r²SCAN+SOC gives Ti2Sn (P63/mmc, #194) (remark: The undoped crystal's own electrons and holes change the coefficient by 10 μV/K or more up to 10²¹ per cm³ at 300 K, up to 10²¹ at 600 K and up to 10²¹ at 900 K, and the second set's often at heavier doping and lower temperature too. Those values hang on the overlap, and on giving electrons and holes the same relaxation time. HSE06 gives these bands no gap) a undoped conductivity over relaxation time (300 K) of 42 ×10¹⁸ per Ω m s, a undoped conductivity over relaxation time (600 K) of 62 ×10¹⁸ per Ω m s and a undoped conductivity over relaxation time (900 K) of 82 ×10¹⁸ per Ω m s.
HSE06+SOC predicts that CrN2 (P-6m2) has a undoped conductivity over relaxation time (300 K) of 0.00018 ×10¹⁸ per Ω m s, a undoped conductivity over relaxation time (600 K) of 0.049 ×10¹⁸ per Ω m s and a undoped conductivity over relaxation time (900 K) of 0.42 ×10¹⁸ per Ω m s.
HSE06+SOC predicts that β-GaSe (P63/mmc) has a undoped conductivity over relaxation time (900 K) of 8.4e-05 ×10¹⁸ per Ω m s.
r²SCAN+SOC predicts that C14H6AgN7O3 (Cm, #8) has a undoped conductivity over relaxation time (900 K) of 0.00084 ×10¹⁸ per Ω m s.
r²SCAN+SOC gives AgIn5S8 (F-43m, #216) (remark: The undoped crystal's own electrons and holes change the coefficient by 10 μV/K or more up to 10¹⁹ per cm³ at 600 K and up to 10²⁰ at 900 K, and the second set's often at heavier doping and lower temperature too. Those values, of which some even have their sign reversed, hang on the gap, and on giving electrons and holes the same relaxation time. r2SCAN usually makes a gap too narrow. HSE06 gives these bands a gap of 0.95 eV) a undoped conductivity over relaxation time (300 K) of 0.0014 ×10¹⁸ per Ω m s, a undoped conductivity over relaxation time (600 K) of 0.22 ×10¹⁸ per Ω m s and a undoped conductivity over relaxation time (900 K) of 1.2 ×10¹⁸ per Ω m s.
HSE06+SOC gives AgIn2SbTe2 (I-4m2) a undoped conductivity over relaxation time (a, 300 K) of 0.0032 ×10¹⁸ per Ω m s, a undoped conductivity over relaxation time (a, 600 K) of 0.14 ×10¹⁸ per Ω m s, a undoped conductivity over relaxation time (a, 900 K) of 0.57 ×10¹⁸ per Ω m s, a undoped conductivity over relaxation time (c, 600 K) of 0.13 ×10¹⁸ per Ω m s and a undoped conductivity over relaxation time (c, 900 K) of 0.54 ×10¹⁸ per Ω m s.
HSE06+SOC predicts that AgP2 (P21/c, #14) has a undoped conductivity over relaxation time (600 K) of 3e-05 ×10¹⁸ per Ω m s and a undoped conductivity over relaxation time (900 K) of 0.0033 ×10¹⁸ per Ω m s.
r²SCAN+SOC predicts that Nb2Co2GaBi (I-42d, #122) (remark: The undoped crystal's own electrons and holes change the coefficient by 10 μV/K or more up to 10¹⁹ per cm³ at 900 K, and the second set's often at heavier doping and lower temperature too. Those values hang on the gap, and on giving electrons and holes the same relaxation time. HSE06 gives these bands a gap of 1.25 eV) has a undoped conductivity over relaxation time (600 K) of 0.00041 ×10¹⁸ per Ω m s and a undoped conductivity over relaxation time (900 K) of 0.027 ×10¹⁸ per Ω m s.
r²SCAN+SOC predicts that Ag2As3 (C2/m, #12) (remark: The undoped crystal's own electrons and holes change the coefficient by 10 μV/K or more up to 10¹⁹ per cm³ at 600 K and up to 10²⁰ at 900 K, and the second set's often at heavier doping and lower temperature too. Those values, of which some even have their sign reversed, hang on the gap, and on giving electrons and holes the same relaxation time. r2SCAN usually makes a gap too narrow. HSE06 gives these bands a gap of 0.75 eV) has a undoped conductivity over relaxation time (300 K) of 0.0016 ×10¹⁸ per Ω m s, a undoped conductivity over relaxation time (600 K) of 0.25 ×10¹⁸ per Ω m s and a undoped conductivity over relaxation time (900 K) of 1.7 ×10¹⁸ per Ω m s.
r²SCAN+SOC predicts that Cu2Te2Se5 (C2/m, #12) (remark: The undoped crystal's own electrons and holes change the coefficient by 10 μV/K or more up to 10²¹ per cm³ at 300 K, up to 10²¹ at 600 K and up to 10²¹ at 900 K, and the second set's often at heavier doping and lower temperature too. Those values hang on the overlap, and on giving electrons and holes the same relaxation time. r2SCAN can close a real gap) has a undoped conductivity over relaxation time (300 K) of 19 ×10¹⁸ per Ω m s, a undoped conductivity over relaxation time (600 K) of 26 ×10¹⁸ per Ω m s and a undoped conductivity over relaxation time (900 K) of 32 ×10¹⁸ per Ω m s.
r²SCAN+SOC gives ordered W0.5Mo0.5Se2 (P-6m2, #187) (remark: The undoped crystal's own electrons and holes change the coefficient by 10 μV/K or more up to 10¹⁸ per cm³ at 900 K, and the second set's often at heavier doping and lower temperature too. Those values hang on the gap, and on giving electrons and holes the same relaxation time. r2SCAN usually makes a gap too narrow. HSE06 gives these bands a gap of 1.30 eV) a undoped conductivity over relaxation time (600 K) of 0.00066 ×10¹⁸ per Ω m s and a undoped conductivity over relaxation time (900 K) of 0.030 ×10¹⁸ per Ω m s.
r²SCAN+SOC predicts that AgCuHgSnTe4 (I-4, #82) (remark: The undoped crystal's own electrons and holes change the coefficient by 10 μV/K or more up to 10²⁰ per cm³ at 300 K, up to 10²⁰ at 600 K and up to 10²⁰ at 900 K, and the second set's often at heavier doping and lower temperature too. Those values, of which some even have their sign reversed, hang on the overlap, and on giving electrons and holes the same relaxation time. r2SCAN can close a real gap. HSE06 gives these bands a gap of 0.11 eV) has a undoped conductivity over relaxation time (a, 300 K) of 7.5 ×10¹⁸ per Ω m s, a undoped conductivity over relaxation time (a, 600 K) of 9.7 ×10¹⁸ per Ω m s, a undoped conductivity over relaxation time (a, 900 K) of 13 ×10¹⁸ per Ω m s, a undoped conductivity over relaxation time (c, 300 K) of 6.7 ×10¹⁸ per Ω m s, a undoped conductivity over relaxation time (c, 600 K) of 8.6 ×10¹⁸ per Ω m s and a undoped conductivity over relaxation time (c, 900 K) of 11 ×10¹⁸ per Ω m s.